r²SCAN predicts that the (010) surface of CaYNi4Si4 (Cmmm) (slab: large) has an adsorption energy E_ads of N at the r2SCAN level of -1.49 eV.
r²SCAN+rVV10 predicts that BaAgSbSe₃ (P2₁/m) has an elastic shear modulus of 17.6 GPa, a modulus of elasticity in tension of 45.7 GPa, a lateral contraction ratio ν of 0.30, a density ρ of 6.05 g/cm^3, a bulk modulus (K) of 34.2 GPa and a universal anisotropy index A^U of 2.9.
r²SCAN gives HfZrAuC (R3m) a net magnetization of 0.20 μB per atom.
r²SCAN predicts that Y2Pd3Ga9 (C2/c) has an Y 4d partial density of states at the Fermi level per eV per Y atom of 0.71, a Pd 4d partial density of states at the Fermi level per eV per Pd atom of 0.34, a Ga 4s partial density of states at the Fermi level per eV per Ga atom of 0.13 and a Ga 4p partial density of states at the Fermi level per eV per Ga atom of 0.22.
r²SCAN+rVV10 gives Ca₂Ag₂USe₆ (C2/m) a Vzz(Ag) of -7.73 ×10²¹ V/m², a η of the EFG at Ag of 0.76, a Vzz(Ca) of 1.01 ×10²¹ V/m², a η of the EFG at Ca of 0.63, a modulus of the calcium nuclear quadrupole coupling e²Qq/h of 0.992 MHz and a Ca NQR frequency ν_NQR (highest line) of 0.204 MHz.
r²SCAN+U predicts that ZnNiAl₄O₈ (R3m) has a single-axis rms displacement u_rms (Zn, 0 K) of 0.038 Å, a single-axis rms displacement u_rms (Ni, 0 K) of 0.040 Å, a single-axis rms displacement u_rms (Al, 0 K) of 0.042 Å and a single-axis rms displacement u_rms (O, 0 K) of 0.049 Å.
LDA (VWN) gives LiO (P6₃/mmc) (started as wurtzite) an electronic DOS in a window of about ±0.2 eV centered on the Fermi energy of 1.159 states/eV per atom.
Boltzmann equation in PET-MAD, on a structure that the potential relaxed and DFT didn't predicts that Ba4HfW2O12 (R-3m) (temperature: 300) has an orientationally averaged κph at room temperature from the BTE with MLIP force constants of 3.45 W m-1 K-1, a κph at room temperature along the most thermally conductive direction, from the BTE using a machine learning potential (MLP) of 3.94 W m-1 K-1, a lowest directional lattice thermal conductivity at room temperature from the Boltzmann transport equation with a machine-learning interatomic potential of 2.46 W m-1 K-1, a κL,max/κL,min at room temperature (MLIP, BTE) of 1.60, an orientation-averaged phonon thermal conductivity at room temperature excluding phonon-isotope scattering (BTE with MLIP force constants) of 3.46 W m-1 K-1 and an average fractional linewidth Γ/ω at room temperature from the phonon BTE with an ML potential of 2.00 %.
r²SCAN gives Ga₂GeV₁₂S₂₄ (Imm2) a Vzz(Ga) of -1.02 ×10²¹ V/m², a η of the EFG at Ga of 0.58, a modulus of the gallium nuclear quadrupole coupling e²Qq/h of 4.21 MHz, a Ga NQR frequency ν_NQR (highest line) of 2.22 MHz, a Vzz(Ge) of 1.33 ×10²¹ V/m² and a η of the EFG at Ge of 0.13.
r²SCAN gives MgZnAl₆ (Amm2) an interband ε2 at 3 eV of 7.8 and an interband ε2 at 5 eV of 1.3.
r²SCAN predicts that YAg₂Ga₂ (I4/mmm) (remark: metallic, and in good metals electrons carry most of the heat) has a B/G of 2.95, a longitudinal sound velocity of 4.18 km/s, a transverse sound velocity of 2.02 km/s, an average sound velocity of 2.27 km/s, a Debye temperature of 251 K and a minimum phonon thermal conductivity of 0.63 W m-1 K-1.
r²SCAN+U gives a random substitutional alloy of Mg₀.₂₅Ni₀.₇₅Ta₂O₆ (P4₂/mnm) a mixing energy of 0.0 meV per atom, a solid-solution interaction parameter W of 0.000 eV per shared site, a density ρ of 8.26 g/cm^3 and a relative volume deviation from Vegard's law of 0.0 %.
r²SCAN gives Ti₃C₂ (C2/m) an elastic shear modulus of 132 GPa, a modulus of elasticity in tension of 319 GPa, a lateral contraction ratio ν of 0.21, a density ρ of 4.59 g/cm^3, a bulk modulus (K) of 182 GPa and a universal anisotropy index A^U of 0.08.
r²SCAN predicts that Y₄ScAl₂ (R3̄m) has an Y 4d partial density of states at the Fermi level per eV per Y atom of 1.17, a Sc 3d partial density of states at the Fermi level per eV per Sc atom of 1.43 and an Al 3p partial density of states at the Fermi level per eV per Al atom of 0.23.
r²SCAN predicts that Ca₃Au₄Al₄ (Immm) has a bulk resistivity times mean free path along the axis where the product is largest of 21.3 ×10⁻¹⁶ Ω m².
r²SCAN+rVV10 predicts that VMo₃Se₈ (P6̄m2) has a B/G of 1.73, a longitudinal sound velocity of 3.60 km/s, a transverse sound velocity of 2.06 km/s, an average sound velocity of 2.28 km/s, a Debye temperature of 248 K and a minimum phonon thermal conductivity of 0.57 W m-1 K-1.
DD-RSH-CAM predicts that RbK₂IrH₆ (Fm3̄m) has a calculated largest energy gap near the Fermi level of 6.457 eV and a calculated highest occupied to lowest unoccupied eigenvalue gap of 6.457 eV.
PET-OMat-S (machine-learned potential) predicts that TaNb₂Ru (F4̄3m) has a polycrystalline longitudinal elastic wave velocity vl of 5.252 km/s, a transverse acoustic velocity vT in polycrystalline form of 2.624 km/s and a Debye temperature derived from elastic moduli of 341.4 K.
TPSS predicts that TiRhPdAg (Pmmm) has a calculated bandgap energy of 0.00 eV.
r²SCAN gives Ni₁₄GaSi (P4/mmm) a cell volume per atom of 10.7 A^3/atom.
r²SCAN with HSE06 band edges predicts that the AlN(0001)–YAu interface (remark: this method failed its lab check) has a barrier height ΦBn of 2.74 eV and a barrier height ΦBp of 2.87 eV.
PBEsol gives Ca₂LaTaO₆ (C2/m) a direction-averaged hole mass mh (harmonic mean) of 2.181 mₑ, a GH of 52.30 GPa, a Young's modulus (Voigt–Reuss–Hill average) of 139.4 GPa, an isotropic Poisson ratio (VRH) of 0.332 and a polycrystalline longitudinal elastic wave velocity vl of 5.966 km/s.
r²SCAN gives K₂YF₅ (Pnma) (at 300 K) a median heat-carrier MFP of 9.5 nm, a κ-weighted median phonon speed of 2.2 km/s and a median lifetime of heat-carrying phonons of 3.6 ps.
r²SCAN predicts that a (110)-oriented surface of BeSiAsP (Cc) (As termination above Be and, on the other side, Be termination above As) has an average surface formation energy of 1.39 J/m^2 and a tensile surface stress averaged over both faces and all in-plane directions of 2.7 N/m.
r²SCAN+rVV10 gives NiRu₃Sb₁₂ (R3̄) a ħω_p of 1.84 eV, an rms electron group velocity at EF of 2.27 ×10⁵ m/s, a product of resistivity and mean free path of 38.0 ×10⁻¹⁶ Ω m², a plasma frequency along the direction where it is lowest of 1.73 eV, a highest plasma frequency ωp in any direction of 1.89 eV and a resistivity–mean free path product along the best axis of 36.3 ×10⁻¹⁶ Ω m².
HSE06+SOC predicts that AgCuIn₂Se₄ (I4̄) has an intrinsic carrier density at 600 K of 7.8e+15 per cm³ and an intrinsic carrier density at 900 K of 2e+17 per cm³.
r²SCAN gives the (001) surface of LaEr3S6 (P21/m) (ending in S over ErS, from the bulk band edges) (remark: 4f levels left out) a conduction band minimum below the vacuum level of 3.95 eV.
r²SCAN gives CeIr₃B₂ (P6/mmm) a stiffness coefficient c11 of 450 GPa, a stiffness coefficient c12 of 110 GPa, a stiffness coefficient c13 of 221 GPa, a stiffness coefficient c33 of 329 GPa and a stiffness coefficient c44 of 144 GPa.
r²SCAN gives YOsB4 (Pbam) a stiffness coefficient c44 of 171 GPa, a stiffness coefficient c55 of 184 GPa and a stiffness coefficient c66 of 229 GPa.
r²SCAN+rVV10 with HSE06 band edges predicts that the CaI₂/ZrS₃ vdW heterojunction has a conduction band lineup (CaI₂ measured from ZrS₃) of 2.18 eV.
r²SCAN predicts that Y₄CNSe₂ (P2/m) has a real dielectric function ε1(633 nm) of 8.4 and an imaginary part of the dielectric constant at a wavelength of 633 nm of 3.3.
HSE06 predicts that RbCsKCu₃P₂ (R3̄m) (2 + 2 superlattice) has a calculated bandgap energy of 2.09 eV.